At the r2SCAN level, Sc$_7$ZrB$_{16}$ [P6/mmm] shows a magnetic moment of 0.00 μB per formula unit.